DFT results

Task: estimate the BEEF-vdW result for Te5 V1 (Cmcm, #63) (remark: other calculations of this phase find no net moment).
Answer: magnetic moment 1.01 μB/formula unit

Task: estimate the AM05 result for Co3PtAl2 (Cm) (remark: another spin order may be lower).
Answer: magnetic moment 2.21 μB/formula unit